Compound, Space group, Case, Method, Remark, Result
Co3Pd3GeSi2, "P-62m, hexagonal", "double counting: fixed, bands: pbesol, kelvin: 600", PBEsol+DMFT at 600 K with a fixed double counting, -, "magnetic ions' share of the states at the poorer edge of the gap by DMFT, taken as 0 if there is no gap or a wide band sets it 0.00 %"
Nb3C2, "Fddd, orthorhombic", -, PBEsol+DMFT at 600 K with a fixed double counting, -, "magnetic ions' share of the states at the poorer edge of the gap by DMFT, taken as 0 if there is no gap or a wide band sets it 0.00 %"
Ti3Mn3GeSi2, "P-6, hexagonal", -, r2SCAN+DMFT at 600 K with a fixed double counting, -, "magnetic ions' share of the states at the poorer edge of the gap by DMFT, taken as 0 if there is no gap or a wide band sets it 0.00 %"
TiCrAs, "P-62m, hexagonal", -, r2SCAN+DMFT at 600 K with a fixed double counting, -, "magnetic ions' share of the states at the poorer edge of the gap by DMFT, taken as 0 if there is no gap or a wide band sets it 0.00 %"
Mn5Ge3, "P63/mcm, hexagonal", -, r2SCAN+DMFT at 600 K with a fixed double counting, -, "magnetic ions' share of the states at the poorer edge of the gap by DMFT, taken as 0 if there is no gap or a wide band sets it 0.00 %; mean lasting moment of the Mn atoms by DMFT 2.58 μB"
Sc2Cr3Ge4, "Pnma, orthorhombic", "double counting: fixed, bands: pbesol, kelvin: 600", PBEsol+DMFT at 600 K with a fixed double counting, -, "magnetic ions' share of the states at the poorer edge of the gap by DMFT, taken as 0 if there is no gap or a wide band sets it 0.00 %"
Ca3Ti2VN6, "P21/m, monoclinic", "double counting: fixed, bands: pbesol, kelvin: 600", PBEsol+DMFT at 600 K with a fixed double counting, -, "magnetic ions' share of the states at the poorer edge of the gap by DMFT, taken as 0 if there is no gap or a wide band sets it 0.00 %"
MgMnCo4, "F-43m, cubic", "double counting: fixed, bands: r2scan, kelvin: 600", r2SCAN+DMFT at 600 K with a fixed double counting, -, "magnetic ions' share of the states at the poorer edge of the gap by DMFT, taken as 0 if there is no gap or a wide band sets it 0.00 %"
Sr3Lu2Fe2Nb2As2N6S, "I4/mmm, tetragonal", "double counting: fixed, bands: r2scan, kelvin: 600", r2SCAN+DMFT at 600 K with a fixed double counting, -, "magnetic ions' share of the states at the poorer edge of the gap by DMFT, taken as 0 if there is no gap or a wide band sets it 0.00 %"
Co6NiGe, "Fm-3m, cubic", "double counting: fixed, bands: r2scan, kelvin: 600", r2SCAN+DMFT at 600 K with a fixed double counting, -, "magnetic ions' share of the states at the poorer edge of the gap by DMFT, taken as 0 if there is no gap or a wide band sets it 0.00 %"
FeCo5Ga6, "Immm, orthorhombic", -, r2SCAN+DMFT at 600 K with a fixed double counting, -, "magnetic ions' share of the states at the poorer edge of the gap by DMFT, taken as 0 if there is no gap or a wide band sets it 0.00 %; mean lasting moment of the Fe atoms by DMFT 0.29 μB"
PrMn2GeSi, "I4mm, tetragonal", "double counting: fixed, kelvin: 600", r2SCAN+DMFT at 600 K with a fixed double counting, 4f levels left out, "magnetic ions' share of the states at the poorer edge of the gap by DMFT, taken as 0 if there is no gap or a wide band sets it 0.00 %"
V3Mn2C4, "P-3m1, trigonal", "double counting: fixed, bands: r2scan, kelvin: 600", r2SCAN+DMFT at 600 K with a fixed double counting, -, "magnetic ions' share of the states at the poorer edge of the gap by DMFT, taken as 0 if there is no gap or a wide band sets it 0.00 %"
Ni3AuS4, "R-3m, rhombohedral", "u: 9.5, double counting: fixed, bands: pbesol, kelvin: 600", PBEsol+DMFT at 600 K with U = 9.5 eV and a fixed double counting, -, "magnetic ions' share of the states at the poorer edge of the gap by DMFT, taken as 0 if there is no gap or a wide band sets it 0.00 %"
AlTiMo3N6, "P6322, hexagonal", "double counting: fixed, bands: r2scan, kelvin: 600", r2SCAN+DMFT at 600 K with a fixed double counting, -, "magnetic ions' share of the states at the poorer edge of the gap by DMFT, taken as 0 if there is no gap or a wide band sets it 0.00 %"
LaFe5P3, "Cmcm, orthorhombic", "double counting: fixed, bands: r2scan, kelvin: 600", r2SCAN+DMFT at 600 K with a fixed double counting, -, "magnetic ions' share of the states at the poorer edge of the gap by DMFT, taken as 0 if there is no gap or a wide band sets it 0.00 %"